First-principles data

Zn5Sb2Br4 (I-4) | r²SCAN+rVV10 | total magnetic moment 0.00 μB/formula unit
CaPdZn (Imma) | DFT (r2SCAN) | total magnetic moment 0.00 μB/formula unit
VAu₂ (Cmcm) | DFT (PBEsol) (remark: in its own antiferromagnetic order) | total magnetic moment 0.00 μB/formula unit
PdGeTe₄ (P2/m) | rev-vdW-DF2 | total magnetic moment 0.00 μB/formula unit